Computed values

At the r2SCAN level, rhombohedral Al8Lu3Sc (R3m) shows a M_tot of 0.00 μB per formula unit.

According to PBE0, orthorhombic Cs2Er2O12SiW2 (P2_12_12_1) (remark: 4f moments left out) has a magnetic moment of 0.00 μB per formula unit.

According to r2SCAN, monoclinic B2Ca2EuO6 (C2/c) (remark: the magnetic order is undecided) has a total magnetic moment of 7.00 μB/formula unit.

According to r2SCAN, trigonal La2OSe2 (P-3m1) has a magnetic moment per formula unit of 0.00 μB.

According to HSE06, monoclinic CoRhSe4Ti (Cm) (remark: other calculations of this phase find no net moment) has a net magnetic moment of 2.00 μB per formula unit.

According to PBE, cubic CoPt3 (Pm-3m) (remark: in its own antiferromagnetic order) has a magnetic moment per formula unit of 0.00 μB.

According to r2SCAN, hexagonal CdHg2 (P6_222) has a magnetic moment of 0.00 μB/formula unit.

At the WC level, HfTaV2O6 (R3) (remark: not the ground state) shows a magnetic moment of 4.94 μB/formula unit.